DFT results

trigonal TiNbCoNiCu2 [P3m1, #156], superlattice with a 1 + 1 repeat by MACE-MPA-0 (machine-learned potential) => average volume per atom 13.3 A^3/atom
tetragonal Sc3BC3 [P4/mmm, #123] by DFT-HSE06 => average volume per atom 12.3 A^3/atom
MnFe14Ir [Cmmm] by DFT-r2SCAN => average volume per atom 12.2 A^3/atom
triclinic RbBi2Br7 [P-1, #2] by r²SCAN+rVV10 => average volume per atom 35.0 A^3/atom